Calculated properties

compound; space group; method; Se-site bond length averaged over the 6 nearest neighbours [Å]
monoclinic ULi2Se3; C2/m; PBEsol; 2.780